First-principles data

r2SCAN+rVV10 predicts that Mo$_{2}$LiS$_{4}$F (space group R3m) has a cell volume (hexagonal axes) of 770.4 Å³ and a number of formula units Z of 6.
r2SCAN+rVV10 gives CuBaGeO (space group P4/nmm) a cell volume (8 atoms) of 146.4 Å³.
r2SCAN gives Sn$_{3}$Au$_{2}$Mn (space group R3m) a cell volume (hexagonal axes, 18 atoms) of 420.5 Å³.
PBE0 predicts that Hg$_{2}$LiBSe$_{4}$ (space group I$\bar{4}$) has a cell volume of 366.7 Å³ and a number of formula units Z of 2.
r2SCAN gives Na2TiTeO6 (space group R3) a cell volume (hexagonal axes, 30 atoms) of 369.5 Å³.
r2SCAN gives ZnCu$_{2}$SiSeS$_{3}$ (space group Cm) a cell volume of 298.2 Å³ and a number of formula units Z of 2.
PBEsol predicts that Mg2HfTi2CN4 (space group R3m) has a cell volume (hexagonal axes, Z = 3) of 308.4 Å³.
r2SCAN+rVV10 predicts that La4PtPTe2 (space group P2/m) has a cell volume (8 atoms) of 246.1 Å³.